First-principles data

r²SCAN run on RuAl3 in Cmcm finished: unscreened plasma energy of free electrons = 4.23 eV, least unscreened plasma energy over polarisations = 2.68 eV, lowest plasmon = 19.26 eV, sunlight absorbed by an opaque piece = 51 %, daylight through a 10 nm film = 32 %, width of hyperbolic range = 0.05 eV
HSE06 run on NiSc6S4 in Cmcm finished: theoretical band gap = 0.00 eV
r²SCAN run on Cu9Al2Ge in P4/mmm finished: shear modulus = 57.3 GPa, Young's modulus = 153 GPa, Poisson ratio = 0.33, density = 7.95 g/cm³, hydrostatic bulk modulus = 150 GPa, universal anisotropy index = 1.5
r²SCAN run on TlC3ON3 in C2/c finished: mean electron effective mass = 3.70 m_e
HSE06 run on monoclinic arsenic(III) selenide, nickel at an interstitial site (remark: further charges may be stable) finished: zero phonon line (hole capture at charge 0) = 1.37 eV, relaxation energy (hole capture at charge 0) = 0.66 eV, emission peak if radiative (hole capture at charge 0) = 0.71 eV, emission width at 300 K (hole capture at charge 0) = 0.44 eV
r²SCAN run on CaTi2Sb2O in P4/mmm finished: theoretical band gap with spin-orbit coupling = 0.00 eV
r²SCAN run on Mn2CoSb in P4/nmm finished: volume = 14.7 Å³/atom
r²SCAN run on Zr3NiO in Cmcm, biaxially strained by +1.5% in the (010) plane finished: volume = 16.3 Å³/atom
r2SCAN+SOC run on Sc3Ir2Cu in Cmmm finished: density of states within about 0.2 eV of the Fermi level = 0.507 states/eV per atom
r2SCAN shifted to the HSE06 gap + SOC run on Rb2PbSnCl6 in P21/c finished: refractive index at 589 nm (along a) = 2.17, refractive index at 589 nm (along b) = 2.19, refractive index at 589 nm (perpendicular to the ab plane) = 2.20
r2SCAN+rVV10 run on NaHoGe2Te4 in R3m finished: formation energy = -0.77 eV/atom
r2SCAN+D3(BJ) run on FeTaTeSe2 in Pm (remark: not the ground state) finished: net magnetic moment = 0.59 μB/atom